Simulation summary

formula  space group  system  functional  remark  result
(1 1 0) cubic Sr<sub>2</sub>RuH<sub>6</sub> surface  Fm-3m  5.3 Å thick film  DFT-PBEsol  -  CBM depth below vacuum 1.65 eV
Sc9C2Bi3  P-3m1  -  DFT (r2SCAN)  -  D(E<sub>F</sub>) 0.72 per eV per atom
orthorhombic SrRhSb<sub>2</sub>  Cmcm  -  r2SCAN+rVV10  -  elastic tensor component C<sub>11</sub> 90.5 GPa; elastic tensor component C<sub>12</sub> 48.6 GPa; elastic tensor component C<sub>13</sub> 52.8 GPa; elastic tensor component C<sub>22</sub> 118 GPa; elastic tensor component C<sub>23</sub> 66.8 GPa; elastic tensor component C<sub>33</sub> 115 GPa
trigonal BaRhIrO<sub>6</sub>  P312  evaluated at temperature T = 600 K  DFT (r2SCAN)  -  κ<sub>L</sub> 2.2 W m-1 K-1; lattice contribution to thermal conductivity in the isotopically pure limit 2.2 W m-1 K-1; phonon thermal conductivity κ<sub>ph</sub> in grains of size 100 nm 2.0 W m-1 K-1; phonon thermal diffusivity 0.85 mm²/s; ρc_v 2.58 MJ/(m³ K); heat-capacity-weighted phonon–phonon linewidth in per cent of frequency 4.0
monoclinic Pt<sub>7</sub>Al<sub>3</sub>  C2/m  -  DFT (r2SCAN)  -  real part ε<sub>1</sub> of the complex permittivity for 633 nm light 0.93; imaginary part of the relative permittivity at 633 nm 22
Mg5S3SeTe  Imm2  -  PET-MAD-S 1.6 (machine-learned potential)  -  volume per atom 25.4 Å^3/atom
monoclinic Sc<sub>2</sub>IBr<sub>3</sub>  C2/m  -  r2SCAN+rVV10  -  electron effective mass parallel to the layers 2.0 m0; electron effective mass m<sub>n</sub>* (density of states) 6.7 m0; conduction-band effective DOS at 300 K 4.4e+20 per cm³; gap to the next-higher conduction band in the same spin channel 0.06 eV; hole effective mass 3.8 m0; in-plane effective mass of holes 3.4 m0
monoclinic Rb<sub>2</sub>CeSc<sub>2</sub>S<sub>6</sub>  C2/m  -  r2SCAN+rVV10  -  average self-force constant of Rb 35 N/m; average self-force constant of Ce 198 N/m; average self-force constant of Sc 128 N/m; average self-force constant of S 100 N/m
(1 1 0) tetragonal Pb<sub>5</sub>S<sub>4</sub>Se surface  I4/m  13.3 Å thick film  DFT (r2SCAN)  -  mean nearest-neighbour (NN) spacing 2.764 Å; film thickness (nucleus to nucleus) 11.82 Å; minimum interatomic distance 2.666 Å
ZrO<sub>2</sub>(110) [P2<sub>1</sub>/c] with a MgF<sub>2</sub>(101) [P4<sub>2</sub>/mnm] overlayer  -  -  r2SCAN+rVV10 with HSE06 band edges  -  valence band lineup (MgF<sub>2</sub> measured from ZrO<sub>2</sub>) -2.94 eV; conduction band lineup (MgF<sub>2</sub> measured from ZrO<sub>2</sub>) 1.49 eV
tetragonal LaScTiIr<sub>2</sub>  I-4m2  -  DFT (r2SCAN)  -  5d-projected electron count per La site in the occupied bands 2.1; band center ε_5d − E<sub>F</sub> of occupied La states -2.60 eV; 4f-projected electron count per La site in the occupied bands 0.2; band center ε_4f − E<sub>F</sub> of occupied La states -2.24 eV; 3d-projected electron count per Sc site in the occupied bands 1.9; band center ε_3d − E<sub>F</sub> of occupied Sc states -2.45 eV
Ti3Sn  Cmcm  (010) surface, 5.2 Å film  HSEsol  -  N(E) within ~0.2 eV of E<sub>F</sub> 1.150 states/eV per atom
tetragonal YCuSi  I4<sub>1</sub>md  -  DFT (r2SCAN)  -  absorption cross section per unit volume of a small sphere in water from 400 to 700 nm 27 μm²/μm³; absorption cross section per unit volume of a small sphere in water from 700 to 1350 nm 5.7 μm²/μm³
monoclinic Eu<sub>2</sub>(C<sub>4</sub>O<sub>4</sub>)<sub>2</sub>(C<sub>2</sub>O<sub>4</sub>)·4H<sub>2</sub>O  P2<sub>1</sub>/c  -  r2SCAN+rVV10  -  energy separation between the spin-up and spin-down valence band maxima 0.08 eV; energy separation between the spin-up and spin-down conduction band minima 3.16 eV
tetragonal CeRuPO  P4/nmm  -  DFT (r2SCAN)  -  unscreened plasma frequency 1.85 eV; v<sub>F</sub>,rms 1.71 ×10⁵ m/s; interconnect figure of merit ρλ 39.0 ×10⁻¹⁶ Ω m²; min. plasma freq. 0.89 eV; largest principal plasma frequency 2.18 eV; ρ × λ (best axis) 32.7 ×10⁻¹⁶ Ω m²
Co<sub>84</sub>Ta<sub>16</sub> metallic glass (at.%)  -  -  DFT (r2SCAN)  a learned potential made the glass  dens. 10.889 g/cm3; formation energy per atom 0.065 eV per atom
monoclinic Cu<sub>10</sub>InSn  C2/m  -  hybrid DFT (HSE06)  doubtful  ΔE<sub>mix</sub> vs. Cmmm Cu<sub>5</sub>Sn and Cmmm Cu<sub>5</sub>In -1.490 meV/atom
orthorhombic Na<sub>5</sub>IO<sub>4</sub>Cl<sub>2</sub>  Amm2  -  DFT (r2SCAN)  -  d<sub>NN</sub>(I–O) 1.85 Å; d<sub>NN</sub>(Na–O) 2.31 Å; d<sub>NN</sub>(Na–Cl) 2.69 Å
UIn₂TlBr₈  P2/m  -  hybrid DFT (HSE06)  -  calculated band gap in one spin channel 2.32 eV
PrAl3(BO3)4  C2/c  (11-1) surface, ending in O over 2 O, from the bulk band edges  hybrid DFT (HSE06)  4f levels left out  surface ionization energy 8.26 eV
Ru2VSi  Fm-3m  double counting: fixed, bands: pbesol, kelvin: 600  PBEsol+DMFT at 600 K with a fixed double counting, paramagnetic  -  energy gap from paramagnetic DMFT 0.0 eV; DMFT quasiparticle mass enhancement m*/m<sub>b</sub> 1.73; DMFT Sommerfeld coefficient C<sub>el</sub>/T per formula unit 15.2 mJ/(mol K²); largest long-time local moment (z component, paramagnetic DMFT) 0.74 μ_B; largest instantaneous local magnetic moment along one axis from DMFT 1.92 μ_B
orthorhombic Ga<sub>4</sub>Sb<sub>4</sub>P<sub>5</sub>As<sub>3</sub>  Pmm2  -  WC  doubtful: it includes the strain energy of another functional's geometry  formation energy 0.02 eV per atom
B11 TiAu  P4/nmm  +0.8% uniaxial deformation along [001]  DFT-PBEsol  -  lowest q = 0 optical phonon frequency ν<sub>opt</sub> (minus sign if imaginary) 104.1 1/cm
orthorhombic Pt<sub>3</sub>Ge<sub>2</sub>  Cmcm  -  DFT (r2SCAN)  -  unscreened plasma energy of the conduction electrons 5.30 eV; minimum unscreened plasma energy over polarizations 4.48 eV; lowest plasmon energy ħω_pl 18.88 eV; plasmonic quality factor −ε<sub>1</sub>/ε<sub>2</sub> at 633 nm 0.15; solar absorptance of an opaque sample 41 %; T<sub>lum</sub> (film thickness 10 nm) 27 %
(1 1 0) vacancy-ordered double perovskite rubidium hexabromopalladate surface  -  14.6 Å thick film  TASK  -  surface ionization energy 6.83 eV
monoclinic C<sub>12</sub>H<sub>8</sub>CuI<sub>2</sub>N<sub>2</sub>O<sub>4</sub>  P2<sub>1</sub>/c  -  hybrid DFT (HSE06)  -  largest unsigned sphere-projected magnetic moment among copper sites 0.71 μ_B
orthorhombic Sc<sub>2</sub>CrNpO<sub>8</sub>  Cmmm  -  hybrid DFT (HSE06)  -  calculated band gap 2.41 eV
monoclinic CeCrOS<sub>2</sub>  C2/m  -  DFT (r2SCAN)  -  ε″ (interband, 3 eV) 5.1; ε″ (interband, 5 eV) 6.9
tetragonal Sc<sub>2</sub>Mg<sub>2</sub>Ag<sub>3</sub>Zn  P-4m2  -  DFT (r2SCAN)  -  formation energy -0.28 eV per atom
monoclinic K<sub>2</sub>Np<sub>3</sub>VO<sub>12</sub>  C2/m  -  DFT (r2SCAN)  -  μ<sub>0M</sub> 0.076 T
monoclinic Cd<sub>2</sub>Zn  C2/m  at the lattice parameters of Au<sub>2</sub>Zn  DFT (r2SCAN)  -  lowest q = 0 optical phonon frequency ν<sub>opt</sub> (minus sign if imaginary) 101.3 1/cm
cubic Ga<sub>8</sub>As<sub>7</sub>N  F-43m  -  DFT (r2SCAN)  -  absorption cross section per unit volume of a small sphere in water from 400 to 700 nm 3.5 μm²/μm³; absorption cross section per unit volume of a small sphere in water from 700 to 1350 nm 1.3 μm²/μm³